Calculated properties

* witherite (BaCO3) (space group Pnma): r2SCAN unit cell volume 305.4 Å³, number of formula units Z 4
* Ir7Co24MgSc16 (space group C2/m): r2SCAN unit cell volume 1390 Å³, number of atoms in the cell 96
* SnPd2Rh (space group P4/mmm): optB88-vdW cell volume V (Z = 1) 64.43 Å³, volume per atom 16.11 Å³
* ordered Ga0.75Al0.25N (space group P3m1): PBE cell volume V 91.85 Å³, number of atoms in the cell 8, volume per atom 11.48 Å³
* Sc2AsBrCl (space group P3m1): r2SCAN+rVV10 volume of the unit cell (Z = 1) 115.7 Å³
* C49 TiSi2 (space group Cmcm): r2SCAN volume of the conventional unit cell (12 atoms) 169.9 Å³
* Au (space group Fm-3m): PW91 conventional cell volume (4 atoms) 72.89 Å³
* PbSn2Ba6Ge3 (space group C2): PET-OMat-S (machine-learned potential) conventional cell volume 910.9 Å³, number of atoms in the cell 24